Calculated properties

HfCu₂Ba₂Se₄S (space group Cm) / PBEsol / unit cell volume: 469.3 Å³ / number of formula units Z: 2 / volume per atom: 23.47 Å³
MnCsBr₄ (space group P4/mbm) / r2SCAN+U+rVV10 / cell volume V: 433.7 Å³ / number of atoms in the cell: 12